* Sr3Ti2RuO9 (P-3m1): r²SCAN average volume per atom 12.0 Å³ per atom
* ZnCoF₆ (P3̄1c, no. 163): r2SCAN+U V_zz(Zn) -1.58 ×10²¹ V/m², Zn quadrupolar asymmetry parameter η_Q 0.00, absolute value of the nuclear quadrupole coupling constant of zinc 4.66 MHz, highest Zn NQR frequency 1.40 MHz, V_zz(Co) 14.1 ×10²¹ V/m², Co quadrupolar asymmetry parameter η_Q 0.00
* Cd₂ZnSSe₂ (Imm2, no. 44): GGA-PBEsol (remark: doubtful) average high-frequency dielectric constant 7.419, long-wavelength index of refraction (isotropic average) 2.724
* Sr₂RhZrO₆ (P1̄, no. 2): r²SCAN ⟨μ_spin(Rh)⟩ including induced moments 1 Bohr magnetons
* Au₅Sn (R32, no. 155): r²SCAN phonon energy at which the cumulative resistivity at 77 K reaches 50% of its total 5.2 meV
* InAl₂NSb₂ (Cm, no. 8): GGA-PBEsol formation energy per atom -0.23 eV atom⁻¹
* SrRhIrAs₂ (I4̄m2, no. 119): r²SCAN electronic density of states at the Fermi level N(E_F) 0.41 per eV per atom
* Fe₂Pd₆B (Fm3̄m, no. 225): r²SCAN V_zz(B) 0.01 ×10²¹ V/m²
* NaCuF₂ (P6₃/mmc, no. 194): PET-MAD-S 1.6 (machine-learned potential) lowest Γ-point phonon frequency excluding acoustic modes (imaginary reported as negative) -78.37 cm⁻¹
* Sc6AlGaN8 (C2): PET-OMAD-S (machine-learned potential) average volume per atom 10.6 Å³ per atom
* Ti₂NiPdGe₂ (Pm, no. 6): r²SCAN formation energy per atom -0.69 eV atom⁻¹
* AmB4O8 (C2/c): r²SCAN number of electrons in occupied 2p states per O atom 4.8, O 2p-band center vs. VBM (occupied states) -3.69 eV
* Fe₅Co (C2/m, no. 12): r²SCAN ⟨q_Bader⟩(Fe) 0.05 e, ⟨q_Bader⟩(Co) -0.26 e
* Y₂NCl₃ (Pbcn, no. 60): r²SCAN shear elastic modulus 29.6 GPa, elastic modulus 76.9 GPa, Poisson ratio 0.30, mass density 3.77 g/cm^3, K 64.2 GPa, elastic anisotropy (universal index) 1.0
* LaIr₄Ga (P6/mmm, no. 191): r²SCAN spectral width of the indefinite-permittivity range 0.00 eV, mean imaginary part of the interband dielectric function from 800 to 2500 nm 53
* InNb₃(PO₄)₆ (R3, no. 146): r2SCAN + SOC valence-band spin splitting Δ_v 12 meV, k-linear spin-splitting coefficient of the valence band 0.20 eV Å, SOC-induced conduction-band spin splitting 3 meV, spin-splitting parameter α of the conduction band 0.06 eV Å
* CrW3S8 (P-6m2): r2SCAN+rVV10 formation energy per atom -0.86 eV atom⁻¹
* CdSb-type ZnSb: r2SCAN+rVV10 effective mass of holes in the b direction 0.12 mₑ, hole effective mass along a 0.40 mₑ, effective mass of holes in the c direction 0.62 mₑ [measured: hole mass 0.53 m_e (orthorhombic)]
* CsRbS (P4/nmm): r2SCAN+rVV10 shear elastic modulus 7.0 GPa, elastic modulus 18.5 GPa, Poisson ratio 0.33, mass density 3.39 g/cm^3, K 17.6 GPa, elastic anisotropy (universal index) 0.18
* (211) Ti₃Zn₃O surface (Fd3̄m, no. 227): r2SCAN+rVV10 surface energy 2.11 J/m^2
* AgCu2AsTe4 (I-42m), +1.6% biaxial strain in the (001) plane: HSE average volume per atom 28.5 Å³ per atom
* GdCr₄Al₈ (I4/mmm, no. 139): r²SCAN log-log slope of magnetic moment versus volume 0.67, K 95.9 GPa
* Ba₂ZrO₄ (P2₁/c, no. 14): r²SCAN magnetic moment per atom 0.00 μB/atom
* AcFeO₃ (Pm3̄m, no. 221): r2SCAN+U average volume per atom 12.6 Å³ per atom